Computed values

At the r²SCAN level, MnRh2Zn (space group Fm-3m, no. 225) shows a total spin moment of 0.00 μB per formula unit.